Computed values

Compound & Space group & Theory & Conventional cell volume [Å³] & Number of atoms in the cell & Volume per atom [Å³] \\
\hline
CaIn(PO$_{4}$)$_{2}$ & #12 & r2SCAN meta-GGA & 313.0 & 24 & 13.04 \\